Computed values

La4N2S3 (Pnnm, No. 58), (101) facet, S (out of LaS) termination above La (out of LaS) and La / DFT (r2SCAN) / specific surface energy: 0.77 J/m²
Cr(110) on CaO(001) (rock salt structure) / r2SCAN+rVV10 with HSE06 band edges / barrier height ΦBn: 2.01 eV
Ba3Mn2V4O14F2 (C2/m), at 300 K / r2SCAN+U / phonon thermal conductivity (κph): 1.8 W/mK / isotopically pure lattice thermal conductivity: 1.8 W/mK / κ_lat (grain size 100 nm): 1.5 W/mK / thermal diffusivity of the lattice: 0.80 mm²/s / isochoric volumetric heat capacity: 2.19 MJ/(m³ K) / mode-heat-capacity-weighted average anharmonic linewidth as a percentage of frequency: 3.3
hafnium diantimonide (P4/nmm, No. 129), Ta_Hf center, on 1 of 8 sublattice sites / MS-B86bl / DOS within ~0.4 eV of EF: 0.346 states/eV per atom
HfTiMoNi (P4mm) / PET-OMat-S (machine-learned potential) / formation energy from the elements: -0.26 eV/atom
CaMo6S8 (R-3, No. 148) / DFT (r2SCAN) / total e–ph coupling constant: 1.85 / percentage of the electron-phonon coupling constant λ from the three lowest branches: 16 % / superconducting transition temperature: 24 K / anisotropic superconducting transition temperature: 24 K / superconducting transition temperature from the McMillan formula: 21 K / critical temperature Tc estimated with the Allen–Dynes equation: 24 K; vs experimental value: superconducting temperature 8 K (Chevrel phase)
Ce2U2B3C5 (Pmm2, No. 25) / hybrid DFT (HSE06) / DOS within ~0.4 eV of EF: 0.384 states/eV per atom
TaSn2 on In2AsP(001) / r2SCAN with HSE06 band edges (remark: this method failed its lab check) / barrier height ΦBn: 0.02 eV / barrier height ΦBp: 0.73 eV
Sc2TiInN (P4/mmm) / DFT (r2SCAN) / shear elastic modulus: 84.9 GPa / Young's modulus: 207 GPa / Poisson's ratio: 0.22 / ρ_calc: 5.30 g cm⁻³ / bulk modulus: 121 GPa / AU: 0.04
Cs2TaBr4I2 (I4/mmm) / DFT (r2SCAN) / ρ_calc: 4.864 g cm⁻³ / average distance from each atom to its closest neighbor: 2.926 Å / lattice constant a: 7.936 Å / lattice constant c: 11.06 Å / average of the 6 shortest interatomic distances from the Ta site: 2.646 Å
Ir2CrSi (I4/mmm) / DFT (r2SCAN) / formation energy from the elements: -0.49 eV/atom
Ag2AlSbS4 (P1, No. 1) / hybrid DFT (HSE06) / electronic contribution to the dielectric constant: 6.86 / RI: 2.62 / optical birefringence: 0.368 / R (below Eg): 0.200 / optical polarizability: 28.9 Å³ per formula unit